a search for hops corrected in HSE06 (with a learned potential, which alone relaxed some or all structures) predicts that rhombohedral Co2O3 (R-3c) (ion: Cu, by: interstitial, directions: 1) has a migration barrier for interstitial Cu along the easiest path, by HSE06 of 3.55 eV.